Calculated properties

According to MS-B86bl, TaNbAs2 (Pc) has a heat of formation of -0.7 eV atom⁻¹.
At the DFT-r2SCAN level, SrTiGe<sub>2</sub>O<sub>7</sub> (C2) shows a shear modulus G of 60.1 GPa, a modulus of elasticity of 155 GPa, a ν of 0.29, a theoretical density of 4.63 g/cm3, a bulk modulus under hydrostatic loading of 113 GPa and an elastic anisotropy index Aᵁ of 0.88.
At the DFT-r2SCAN level, a (01-12) slab of CaSc<sub>3</sub>Rh<sub>4</sub> (R-3m) (outermost layer CaSc, subsurface 2 Rh and, on the other side, outermost layer 2 Rh, subsurface 2 Sc) shows an average surface formation energy of 1.78 J/m^2 and an average isotropic surface stress (positive = tensile) of 2.5 N/m.
According to DFT-r2SCAN, V<sub>6</sub>InSi (Pm-3) has a total magnetic moment per atom of 0.0 μB per atom.
At the DFT-r2SCAN level, YNi<sub>4</sub>Ge (Cmmm) shows a mean Bader basin volume V<sub>Bader</sub> of Y of 14.2 Å3, a mean Bader basin volume V<sub>Bader</sub> of Ni of 13.2 Å3 and a mean Bader basin volume V<sub>Bader</sub> of Ge of 15.4 Å3.
At the r²SCAN shifted to the HSE06 gap level, Li<sub>2</sub>Cr<sub>2</sub>O<sub>7</sub>·2H<sub>2</sub>O (C2/c) shows a static refractive index n(0) of 1.91, an electronic dielectric constant of 3.65, a 589 nm refractive index of 1.98, a long-wavelength Δn of 0.167, a double refraction for 589 nm light of 0.179 and a V<sub>d</sub> of 18.
At the DFT-r2SCAN level, CsBeH<sub>3</sub> (C2/m) shows a first-order pressure coefficient of the electronic gap of -72.0 meV/GPa, a theoretical hydrostatic deformation potential of the gap (dE_g/dlnV) of 0.93 eV, a theoretical hydrostatic deformation potential of the lowest direct gap (dE/d ln V) of 0.14 eV and a bulk modulus under hydrostatic loading of 13.0 GPa.
According to r²SCAN+rVV10, Ag₂MnAlSe₄ (I4̄) (T/K = 300) has a third-order anharmonic force in classically sampled thermal configurations as a percent of the harmonic force of 25, a 4ph percentage of the scattering rate of heat-carrying modes of 29 and a percentage contribution of tunneling to thermal conductivity of 11.
At the DFT-PBEsol level, LiTaOsSn (F-43m) shows a heat of formation of -0.3 eV atom⁻¹.
At the DFT-r2SCAN level, CdHg2ZnS4 (Cm) shows a theoretical density of 6.095 g/cm3, an average nearest-neighbour interatomic distance of 2.442 Å, a unit cell dimension a of 13.58 Å, a b of 4.064 Å, a unit cell dimension c of 7.084 Å and a conventional-cell β of 99.69 °.
According to DFT-r2SCAN, Hf<sub>2</sub>AlGe<sub>3</sub> (Amm2) has a shear modulus G of 83.2 GPa, a modulus of elasticity of 203 GPa, a ν of 0.22, a theoretical density of 9.44 g/cm3, a bulk modulus under hydrostatic loading of 119 GPa and an elastic anisotropy index Aᵁ of 0.36.
According to DFT-r2SCAN, V<sub>2</sub>WMn<sub>3</sub> (P4/mmm) has a d ln M/d ln V of 2.58 and a bulk modulus under hydrostatic loading of 111 GPa.